{"formula": "amorphous Sn13Sb6Ge5Se76", "xc": "r²SCAN+rVV10", "remark": "a learned potential made the glass; this method failed its lab check; its conductivities tend to be low", "kAF (T = 600 K) [W m-1 K-1]": 0.141}
{"formula": "triclinic CrPSe4", "sg": "P-1", "xc": "DFT-HSE06", "calculated electronic band gap [eV]": 1.6}